CoIrAs6 in C2/m
functional: HSE
calculated band-gap energy: 0.3 eV

HfH2Po in R3m
functional: r²SCAN
hole effective mass mh* in the (001) plane: 0.20 mₑ
hole mass parallel to the c-axis: 0.65 mₑ

Al7BN8 in Cm, lanthanum on the aluminum site, on the 4b lattice site at 0.34, 0.24, 0.17
functional: HSE
ε(+2/+3) − Ev: 0.60 eV
Ec − ε(+2/+3): 4.45 eV
ε(0/+2) − Ev: 1.03 eV
Ec − ε(0/+2): 4.03 eV
ε(−1/0) − Ev: 4.49 eV
Ec − ε(−1/0): 0.57 eV

PbCdAs2O7 in P-1
functional: r²SCAN
mean Bader effective charge QB of Pb: 1.54 e
mean Bader effective charge QB of Cd: 1.41 e
mean Bader effective charge QB of As: 2.80 e
mean Bader effective charge QB of O: -1.22 e

Cmce BaSiN2(010) on Pm-3m LaAlO3(110)
functional: r2SCAN+rVV10
interfacial work of separation: 0.52 J/m^2
minimum distance across the interface d_min: 2.79 Å
interfacial dipole: -1.16 eV

KMnP4O12 in C2/m
functional: r2SCAN+U and HSE06
electronic contribution to the dielectric constant: 2.41
phonon contribution to the static permittivity: 3.07
index of refraction: 1.55
birefringence δ: 0.046
sub-bandgap reflectance: 0.047
electronic polarisability: 20.1 Å³ per formula unit

BaSrHfZrO6 in F-43m
functional: r²SCAN
calculated lowest direct bandgap including spin-orbit interaction: 3.97 eV

zirconium(0001) (P6_3/mmc) deposited on lithium orthoniobate (110) (I-43m)
functional: r2SCAN+rVV10
remark: this method failed a lab check: work of separation
interfacial work of separation: 1.70 J/m^2